DFT results

Task: estimate the r²SCAN result for Sc2MgIn3 in Cmmm.
Answer: reflectance dip wavelength 700 nm and reflectance at the local minimum of the reflection spectrum 53 %

Q: What does r2SCAN+U give for Y2NpO6 in P42/mnm?
A: The average Bader volume of Y is 12.7 Å3, the average Bader volume of Np is 14.1 Å3 and the average Bader volume of O is 15.4 Å3.